DFT results

According to r2SCAN meta-GGA, BaMgGa2 (#62) has a barium 5p occupation number per atom of 6.0, an E_F-referenced center of mass of the occupied Ba 5p partial DOS of -13.54 eV, a gallium 4s occupation number per atom of 1.3, an E_F-referenced center of mass of the occupied Ga 4s partial DOS of -6.01 eV, a gallium 4p occupation number per atom of 2.9 and an E_F-referenced center of mass of the occupied Ga 4p partial DOS of -1.80 eV.
According to r2SCAN meta-GGA, SrAg4Au (#216) has a silver 4d occupation number per atom of 9.9, an E_F-referenced center of mass of the occupied Ag 4d partial DOS of -5.07 eV, a gold 5d occupation number per atom of 9.9 and an E_F-referenced center of mass of the occupied Au 5d partial DOS of -4.02 eV.
According to r2SCAN meta-GGA, HoV6Sn6 (#191) has a tin 5p occupation number per atom of 2.9 and an E_F-referenced center of mass of the occupied Sn 5p partial DOS of -2.99 eV.
According to r2SCAN meta-GGA, VCu4ZnAl2 (#123) has a vanadium 3d occupation number per atom of 4.0, an E_F-referenced center of mass of the occupied V 3d partial DOS of -1.86 eV, a copper 3d occupation number per atom of 9.7, an E_F-referenced center of mass of the occupied Cu 3d partial DOS of -3.81 eV, a zinc 3d occupation number per atom of 10 and an E_F-referenced center of mass of the occupied Zn 3d partial DOS of -8.01 eV.
According to r2SCAN meta-GGA, LiAlGeS4 (#82) has an aluminum 3p occupation number per atom of 1.6, a germanium 4s occupation number per atom of 1.2, a centroid of the occupied Ge 4s PDOS (E_VBM = 0) of -9.38 eV, a germanium 4p occupation number per atom of 2.1, a sulfur 3p occupation number per atom of 4.7 and a centroid of the occupied S 3p PDOS (E_VBM = 0) of -1.76 eV.
At the r2SCAN meta-GGA level, Sc3Rh2Ga9 (#71) shows a gallium 4p occupation number per atom of 2.3 and an E_F-referenced center of mass of the occupied Ga 4p partial DOS of -3.98 eV.
According to r2SCAN meta-GGA, ErNiIn (#189) has an erbium 5d occupation number per atom of 2.2, an E_F-referenced center of mass of the occupied Er 5d partial DOS of -2.17 eV, a nickel 3d occupation number per atom of 8.9, an E_F-referenced center of mass of the occupied Ni 3d partial DOS of -1.65 eV, an indium 5s occupation number per atom of 1.1 and an E_F-referenced center of mass of the occupied In 5s partial DOS of -5.98 eV.
According to r2SCAN meta-GGA, Sc6MoBi2 (#189) has a scandium 3d occupation number per atom of 1.8, an E_F-referenced center of mass of the occupied Sc 3d partial DOS of -1.41 eV, a molybdenum 4d occupation number per atom of 5.7, an E_F-referenced center of mass of the occupied Mo 4d partial DOS of -1.47 eV, a bismuth 6s occupation number per atom of 1.7 and an E_F-referenced center of mass of the occupied Bi 6s partial DOS of -11.45 eV.
According to r²SCAN+rVV10, Cs2Rb2ZnP2 (#166) has a phosphorus 3p occupation number per atom of 4.7 and a centroid of the occupied P 3p PDOS (E_VBM = 0) of -0.92 eV.
At the r²SCAN+rVV10 level, TlCdPuTe3 (#63) shows a plutonium 5f occupation number per atom of 5.4, a centroid of the occupied Pu 5f PDOS (E_VBM = 0) of -0.91 eV, a tellurium 5s occupation number per atom of 1.7, a centroid of the occupied Te 5s PDOS (E_VBM = 0) of -10.89 eV, a tellurium 5p occupation number per atom of 4.5 and a centroid of the occupied Te 5p PDOS (E_VBM = 0) of -2.26 eV.
According to r2SCAN meta-GGA, La2Pt4SbAs3 (P-4m2) has an antimony 5s occupation number per atom of 1.6, an E_F-referenced center of mass of the occupied Sb 5s partial DOS of -10.12 eV, an antimony 5p occupation number per atom of 3.2, an E_F-referenced center of mass of the occupied Sb 5p partial DOS of -4.38 eV, an arsenic 4s occupation number per atom of 1.6 and an E_F-referenced center of mass of the occupied As 4s partial DOS of -11.81 eV.
At the r2SCAN meta-GGA level, Ti4SnC2S (P-6m2) shows a titanium 3d occupation number per atom of 2.9, an E_F-referenced center of mass of the occupied Ti 3d partial DOS of -2.91 eV, a tin 5s occupation number per atom of 1.5, an E_F-referenced center of mass of the occupied Sn 5s partial DOS of -7.85 eV, a tin 5p occupation number per atom of 2.9 and an E_F-referenced center of mass of the occupied Sn 5p partial DOS of -3.61 eV.